{"compound": "monoclinic SnGe4Te5", "space_group": "P21/m", "method": "r²SCAN+rVV10", "unit cell volume [Å³]": 563.8, "number of atoms in the cell": 20}
{"compound": "orthorhombic CaSr3S4", "space_group": "Cmmm", "method": "optB88-vdW", "unit cell volume [Å³]": 425.2, "number of atoms in the cell": 16}
{"compound": "Nb3Mo5", "space_group": "Amm2", "method": "r²SCAN+SOC", "unit cell volume (Z = 2) [Å³]": 262.7}
{"compound": "AuCm3O6", "space_group": "P-1", "method": "r²SCAN", "unit cell volume (10 atoms) [Å³]": 147.7, "volume per atom [Å³]": 14.77}
{"compound": "CuPt-ordered Ga2PAs", "space_group": "R3m", "method": "PBE", "unit cell volume (hexagonal axes) [Å³]": 266.9, "number of formula units Z": 3}
{"compound": "monoclinic KCuPdSe5", "space_group": "P21/m", "method": "r²SCAN", "unit cell volume [Å³]": 398.6, "number of formula units Z": 2, "volume per atom [Å³]": 24.91}
{"compound": "monoclinic LiAgSb2O4", "space_group": "Pm", "method": "SOGGA", "unit cell volume [Å³]": 118.4, "number of atoms in the cell": 8}
{"compound": "orthorhombic TaNb3P4", "space_group": "Pmm2", "method": "MACE-MPA-0 (machine-learned potential)", "unit cell volume (8 atoms) [Å³]": 124.1}
{"compound": "orthorhombic HfFeB4", "space_group": "Cmmm", "method": "PBEsol", "unit cell volume (Z = 4) [Å³]": 202.8}
{"compound": "orthorhombic Cu2GaAlS4", "space_group": "Fmm2", "method": "SevenNet-0 (machine-learned potential)", "unit cell volume [Å³]": 604.4, "number of formula units Z": 4}
{"compound": "chalcopyrite LGSe", "method": "LDA", "unit cell volume (Z = 4) [Å³]": 357.9}
{"compound": "trigonal ZrTiSnS6", "space_group": "P3m1", "method": "rVV10", "unit cell volume [Å³]": 199.3, "number of formula units Z": 1}
{"compound": "monoclinic CaGe4O9", "space_group": "C2", "method": "r²SCAN", "unit cell volume (Z = 2) [Å³]": 340.8, "volume per atom [Å³]": 12.17}
{"compound": "Ta4NbW5", "space_group": "Cmmm", "method": "r²SCAN", "unit cell volume [Å³]": 335.6, "number of atoms in the cell": 20}
{"compound": "orthorhombic NdNiGe3", "space_group": "Cmmm", "method": "r²SCAN+rVV10", "unit cell volume (20 atoms) [Å³]": 369.4, "volume per atom [Å³]": 18.47}
{"compound": "rock-salt TaC", "space_group": "Fm-3m", "method": "PET-OMat-S (machine-learned potential)", "unit cell volume [Å³]": 89.77, "number of atoms in the cell": 8}
{"compound": "tetragonal scandium niobate", "space_group": "I41/a", "method": "r²SCAN", "unit cell volume (24 atoms) [Å³]": 263.3}
{"compound": "trigonal MgTiCl6", "space_group": "P-3", "method": "PBEsol", "unit cell volume [Å³]": 573.9, "number of formula units Z": 3}
{"compound": "LaCo2GaC", "space_group": "Cmcm", "method": "r²SCAN", "unit cell volume (20 atoms) [Å³]": 303.4}
{"compound": "orthorhombic CaRhGe2", "space_group": "Cmcm", "method": "r²SCAN", "unit cell volume (16 atoms) [Å³]": 316.8, "volume per atom [Å³]": 19.80}
{"compound": "tetragonal Mg2CuGaSe4", "space_group": "I-4", "method": "MACE-MPA-0+D3(BJ) (machine-learned potential)", "unit cell volume [Å³]": 380.4, "number of atoms in the cell": 16, "volume per atom [Å³]": 23.78}
{"compound": "cubic VNiSi", "space_group": "F-43m", "method": "PBE", "unit cell volume [Å³]": 164.7, "number of formula units Z": 4}
{"compound": "rhombohedral MnTi3O6", "space_group": "R3", "method": "r²SCAN", "unit cell volume (hexagonal axes, 30 atoms) [Å³]": 315.3, "volume per atom [Å³]": 10.51}
{"compound": "BaGeSi", "space_group": "P213", "method": "r²SCAN", "unit cell volume (Z = 4) [Å³]": 319.5}